| Formula | Space group | System | Method | Result |
|---|---|---|---|---|
| Sc2PdAg | Fm-3m | - | HSE06 hybrid DFT | density of states within about 0.2 eV of the Fermi energy 0.538 states/eV per atom; mean carrier speed at the Fermi energy 7.280 10⁵ m/s |
| WNi5Al4 | P4/mmm | -3% biaxial strain in the (001) plane | DFT (PBEsol) | density of states within about 0.2 eV of the Fermi energy 0.579 states/eV per atom; average in-plane stress (tensile positive) -4.988 GPa |
| Na2TcH9 | P-62m | - | r2SCAN meta-GGA | electron DOS effective mass 6.3 m0; effective conduction band density of states (300 K) 4e+20 cm^-3; energy of the next conduction band above the lowest one 0.12 eV; hole eff. mass 3.7 m0; hole DOS mass m$_{dh}$ 4.5 m0; valence band effective density of states N$_v$ at 300 K 2.4e+20 cm^-3 |
| AlGaAu$_2$O$_4$ | Pmma | - | r2SCAN meta-GGA | CBM effective mass 0.47 m0 |
| Mn3Co4Al | Cmmm | Cmmm order with 42% unlike pairs | r2SCAN meta-GGA | density of states within about 0.4 eV of the Fermi energy 0.734 states/eV per atom; spin polarization P close to the Fermi level 45.98 %; highest spin moment of any atom 3.041 μB; ΔE relative to the I4/mmm configuration 5.434 meV/atom |
| Cu$_8$Ir | I4/mmm | - | r2SCAN meta-GGA | bulk modulus K 181 GPa |
| MnLaSiN | P4/nmm | spins alternating (110) planes | DFT (PBEsol) | crystal density 6.428 g/cm³; mean nearest-neighbour distance 2.093 Å |
| MnMg$_{14}$SrO$_{16}$ | Pmmm | - | HSE06 hybrid DFT | magnitude of the largest Mn magnetic moment within atomic spheres 4.03 μB |
| IrFe$_5$ | Cmmm | - | DFT (PBEsol) | λ$_{ep}$ (minority spin) 0.34; transport EPC parameter in the minority spin channel 0.35 |
| Co$_2$FeB | Pnma | at 300 K | r2SCAN meta-GGA | cubic anharmonic force as a percentage of the harmonic force at classical thermal displacements 15; four-phonon percentage of the total scattering rate of heat-carrying phonons 6; percentage contribution of tunneling to thermal conductivity 2 |
| ScY$_3$O$_6$ | R$\bar{3}$ | Mg incorporated on the Sc sublattice (MgSc), site 3a at 0 0 0 | HSE06 hybrid DFT | charge-state transition level (+2/+1) referenced to the VBM 0.04 eV; charge-state transition level (+2/+1) under the CBM 6.15 eV; charge-state transition level (+1/-1) referenced to the VBM 0.87 eV; charge-state transition level (+1/-1) under the CBM 5.31 eV |
| GaLuBaO$_2$S$_2$ | Pnma | - | an estimate of Ce³⁺'s light (r2SCAN+U ΔSCF and a learned potential's force constants, scaled to measurement) | predicted energy of the 5d–4f luminescence of Ce³⁺ 2.20 eV |